Simulation summary

formula & space group & case & functional & result \\
\hline
Pd₄Se(100)/AlGaAs₂(100) [zincblende (110)] & - & - & r²SCAN+rVV10 & shortest interatomic distance across the interface 2.37 Å \\
tetragonal Ir₈Co & I4/mmm & - & DFT-r2SCAN & bulk resistivity times mean free path along the axis where the product is largest 9.28 ×10⁻¹⁶ Ω m² \\
CoRh3Sb4 & Pm & - & DFT-r2SCAN & intraband plasma frequency 3.38 eV; root-mean-square Fermi velocity 4.54 ×10⁵ m/s; electrical resistivity times electron MFP 22.2 ×10⁻¹⁶ Ω m²; plasma frequency along the direction where it is lowest 2.79 eV; largest principal plasma frequency 3.68 eV; ρ × λ (best axis) 18.7 ×10⁻¹⁶ Ω m² \\
Ba5SiO4Cl6 & C2/c & - & DFT-HSE06 & theoretical direct band gap 6.22 eV; theoretical band gap in the presence of spin-orbit coupling 6.23 eV \\
tetragonal Al₂In₂NAs₃ & P4̄m2 & - & DFT-PBEsol & formation energy per atom -0.17 eV/atom \\
hexagonal SnNdLi & P6₃mc & - & DFT-r2SCAN & wavelength at the reflectance minimum 400 nm; R at the reflectance dip 36 % \\
K4Pa3TaN8 & R-3m & - & DFT-r2SCAN & electron DOS effective mass 8.0 m0; electron effective density of states (Nc) at 300 K 5.6e+20 cm⁻³; splitting between the lowest and second-lowest conduction bands 0.06 eV; hole effective mass 0.85 m0; hole DOS effective mass 1.7 m0; effective valence band density of states (300 K) 5.7e+19 cm⁻³ \\
orthorhombic NaTaO3 & Pnma & electrons & r²SCAN+SOC & peak thermoelectric power factor per relaxation time at 300 K 23 ×10¹⁰ W/(m K² s); peak thermoelectric power factor per relaxation time at 600 K 60 ×10¹⁰ W/(m K² s); peak thermoelectric power factor per relaxation time at 900 K 97 ×10¹⁰ W/(m K² s) \\